Calculated properties

With DFT (PBEsol), we obtain for Ta4V2N3 (tantalum vanadium nitride) [C2/m] a total magnetic moment of 0.00 μB per formula unit.

With r2SCAN meta-GGA, we obtain for Ag8Mg3Ga4TaF28 [P1] (remark: the magnetic order is undecided) a total magnetic moment of 1.00 μB/formula unit.

Calculations on CsCl3 [R-3m] with r2SCAN+rVV10 yield a magnetic moment per formula unit of 0.00 μB.

Calculations on PtGe3 [P-3m1] with r2SCAN meta-GGA yield a net magnetic moment of 0.00 μB per formula unit.

Calculations on In3AsSe3 [R3m] with r2SCAN+rVV10 yield a magnetic moment per formula unit of 0.00 μB.

With r2SCAN meta-GGA, we obtain for Hf2GaSi (hafnium gallium silicide) [P2_1/m] a net moment of 0.00 μB/formula unit.

With DFT-LDA, we obtain for the Ce-Zn compound CeZn5 [P6/mmm] (remark: other calculations of this phase find no net moment) a magnetic moment per formula unit of 0.58 μB.

Calculations on Ca6Zr7Tc(BO3)14 [R-3] with r2SCAN meta-GGA (remark: the magnetic order is undecided) yield a net moment of 3.00 μB per formula unit.

With r2SCAN meta-GGA, we obtain for Sr6Mn2Fe2O13 (strontium manganese iron oxide) [Cmmm] a magnetic moment of 0.00 μB/formula unit.

With r2SCAN+U, we obtain for Cs2NiGeO4 [Pca2_1] (remark: the magnetic order is undecided) a magnetic moment per formula unit of 0.00 μB.

With r2SCAN meta-GGA, we obtain for Heusler Pd2MnIn a total spin moment of 4.4 μB per formula unit.

Calculations on SrCdSiS4 [I-4] with r2SCAN+rVV10 yield a magnetic moment of 0.00 μB per formula unit.